Calculated properties

compound & symmetry & theory & result \\
\hline
ZnIn$_2$GeO$_6$ & P4/mmm & DFT-PBEsol & DOS near E$_F$ (about ±0.2 eV) 0.179 states/eV per atom \\
Zn$_2$P$_4$O$_{12}$·8H$_2$O & P-1 & DFT (r2SCAN) & stiffness matrix element C$_{11}$ 74.6 GPa; stiffness matrix element C$_{12}$ 27.7 GPa; stiffness matrix element C$_{13}$ 20.8 GPa; stiffness matrix element C$_{22}$ 59.1 GPa; stiffness matrix element C$_{23}$ 33.3 GPa; stiffness matrix element C$_{33}$ 55.2 GPa \\
Ti$_2$TaAlC$_2$ & P6$_3$/mmc & DFT (r2SCAN) & E$_f$ -0.84 eV/atom \\
Ga$_2$VO$_4$(AsO$_4$) & Amm2 & hybrid DFT (HSE06) & theoretical minimum direct band gap 4.68 eV \\